DFT results

[DFT-HSE06] α-SnO [P4/nmm], K on Sn's site next to a vacancy of O (remark: shallow levels aren't counted): only stable charge state = 1 e